1. LiErSe2 in #166, (10-17)-oriented surface, top layer a half layer of Li, then Se: r²SCAN (remark: 4f levels left out) direction-averaged surface stress (tensile positive) 0.3 N/m
2. Nb3Au2 in #139, (101)-oriented surface, top layer a half layer of Nb, then Au, Nb and Nb: r²SCAN direction-averaged surface stress (tensile positive) 2.0 N/m
3. Ti4GeSi7 in P-1, (110) surface, ending in Ge (out of TiGe) over Ti (out of TiGe) and Si: r²SCAN direction-averaged surface stress (tensile positive) 2.4 N/m
4. TcAl6 in #63, (111)-oriented surface, top layer Al, then Al and 2 Al: r²SCAN direction-averaged surface stress (tensile positive) 1.1 N/m
5. bcc molybdenum, (100)-oriented surface, top layer Mo, then Mo: r²SCAN direction-averaged surface stress (tensile positive) 2.4 N/m
6. NiPt3 in #194, (0001)-oriented surface, top layer NiPt3, then NiPt3: r²SCAN direction-averaged surface stress (tensile positive) 3.7 N/m
7. Sc2CuAl in #123, (100)-oriented surface, top layer a half layer of CuAl, then 2 Sc: r²SCAN direction-averaged surface stress (tensile positive) 1.4 N/m
8. CaAgSb in Pnma, (101) surface, ending in Sb over Ca: r²SCAN direction-averaged surface stress (tensile positive) 0.5 N/m
9. TlCuSe in P4/nmm, (101) surface, ending in Se over Cu: r2SCAN+rVV10 direction-averaged surface stress (tensile positive) 0.2 N/m
10. Ba3Ga2Sb4 in C2/m, (100) surface, ending in Sb over Ga: r2SCAN+rVV10 direction-averaged surface stress (tensile positive) 0.5 N/m
11. ZrNiGe in #62, (100)-oriented surface, top layer a half layer of Zr, then a half layer of Zr and Ni: r²SCAN direction-averaged surface stress (tensile positive) 1.2 N/m
12. ThCr2B6 in #71, (100)-oriented surface, top layer ThCr2B6, then ThCr2B6: r²SCAN direction-averaged surface stress (tensile positive) 3.5 N/m